DFT results

Q: What does r2SCAN+rVV10 give for Rb2Tl3InCl6 in C2/m?
A: The mean electron mass is 0.49 m_e.

Task: estimate the r2SCAN+rVV10 result for C13H13N3O2 in P21.
Answer: mean electron mass 3.00 m_e

Q: What does r2SCAN+rVV10 give for AuPSr2 in Fm-3m?
A: The mean electron mass is 0.18 m_e.

Q: What does r2SCAN+rVV10 give for C10H16MgO14 in P2/m?
A: The mean electron mass is 2.90 m_e.